DFT results

Be5In2S8 in P2/m | r2SCAN | calculated density 3.28 g/cm3 | cohesive energy E_c 4.16 eV/atom
Mn3Sb2As in Cmcm | r2SCAN | net magnetic moment μ 1.85 μ_B/atom
cubic potassium bismuthide | PBEsol (remark: without LO-TO splitting) | highest-frequency Γ mode without LO–TO splitting 112 1/cm
BaAl2Si2 in I4/mmm | r2SCAN | formation enthalpy -0.24 eV/atom